{"compound": "niobium disulfide", "space_group": "No. 194", "system": "two-dimensional structure, 4 layers", "method": "PBE+D3(BJ)", "cleavage energy [J/m2]": 0.6}
{"compound": "AsTeIO7", "space_group": "Pc", "method": "r²SCAN+D4", "net moment [μB/atom]": 0.0}
{"compound": "HfSiC2", "space_group": "P-4m2", "system": "+1% biaxial strain in the (001) plane", "method": "PBEsol", "volume [Å³/atom]": 13}
{"compound": "Tl2Cu5O8", "space_group": "Immm", "method": "r²SCAN", "calculated band gap [eV]": 0.1}
{"compound": "Be3Rh", "space_group": "No. 194", "method": "PBE", "shear modulus [GPa]": 38, "Young's modulus [GPa]": 107}
{"compound": "As2SbSc3Se3Te6", "system": "two-dimensional structure", "method": "PBE", "remark": "doubtful", "ionization energy [eV]": 5.7}
{"compound": "Ca2MgS3", "space_group": "No. 164", "method": "r²SCAN+rVV10", "shear modulus [GPa]": 44.9, "Young's modulus [GPa]": 111}
{"compound": "anatase TiO2", "space_group": "I41/amd", "system": "at 7.5 GPa", "method": "revPBE", "hole mass (harmonic mean over directions) [m_e]": 1.430, "lab value": "TiO2 (anatase, I41/amd) at ambient pressure: hole mass = 0.8 m_e (298 K)"}